Calculated properties

- Cd4Zn2Se5Te (Cm): PBEsol unit cell volume (Z = 2) 649.4 Å³
- Hf2CS MAX phase: BEEF-vdW unit cell volume 119.6 Å³, number of formula units Z 2, volume per atom 14.95 Å³
- AsBi3 (Cm): rVV10 unit cell volume 265.5 Å³, number of formula units Z 2
- Zr3Ti5Au2Ag2 (Imm2): PBEsol unit cell volume (24 atoms) 434.5 Å³, volume per atom 18.10 Å³
- BiTeSe4 (P2/m): optB86b-vdW unit cell volume (Z = 1) 165.1 Å³
- Ta3C2 (P4/mbm): r2SCAN unit cell volume (10 atoms) 120.3 Å³, volume per atom 12.03 Å³
- beta-quartz germanium oxide (P6_222): PBE+D3 unit cell volume 152.0 Å³, number of formula units Z 3
- Cs2AuInBr6 (Fm-3m): PBE unit cell volume (Z = 4) 1397 Å³
- GdMgZn2N16H32Cl8 (C2/m): r2SCAN+rVV10 unit cell volume 1176 Å³, number of formula units Z 2, volume per atom 9.800 Å³
- MgRhZn6 (P6/mmm): r2SCAN unit cell volume 118.4 Å³, number of formula units Z 1, volume per atom 14.80 Å³
- YZr3F15 (C2/c): r2SCAN unit cell volume 1004 Å³, number of atoms in the cell 76, volume per atom 13.21 Å³
- Be3CdZn3S7 (R3m): r2SCAN unit cell volume (hexagonal axes, 42 atoms) 759.1 Å³, volume per atom 18.07 Å³
- YRh3H (Pm-3m): r2SCAN unit cell volume (Z = 1) 66.60 Å³
- Cu2CdSn3S8 (P4332): r2SCAN+rVV10 unit cell volume (56 atoms) 1149 Å³
- Ca4SbAsBr2 (I-4m2): AM05 unit cell volume (16 atoms) 467.6 Å³, volume per atom 29.22 Å³
- MgAl2HfO6 (R32): MACE-MPA-0 (machine-learned potential) unit cell volume (hexagonal axes) 289.0 Å³, number of atoms in the cell 30
- perovskite cadmium metastannate: PBE unit cell volume 253.6 Å³, number of atoms in the cell 20, volume per atom 12.68 Å³
- Mo2S3Te (P3m1): PBE+D3(BJ) unit cell volume 112.6 Å³, number of formula units Z 1, volume per atom 18.76 Å³
- HgCdSeS (R3m): r2SCAN+rVV10 unit cell volume (hexagonal axes) 323.5 Å³, number of atoms in the cell 12
- bromine(V) fluoride (Cmc2_1): r2SCAN+D3(BJ)-ATM unit cell volume 357.6 Å³, number of formula units Z 4
- MgCuP (P4/nmm): PET-OMat-S (machine-learned potential) unit cell volume (Z = 2) 91.21 Å³
- Cd2SbTaAs4 (Pmm2): PET-OMAD-S+D3(BJ) (machine-learned potential) unit cell volume (8 atoms) 212.2 Å³, volume per atom 26.53 Å³
- CdZn2F6 (C2/m): r2SCAN unit cell volume 238.9 Å³, number of atoms in the cell 18
- RhCu2 (C2/m): PBEsol unit cell volume 146.4 Å³, number of atoms in the cell 12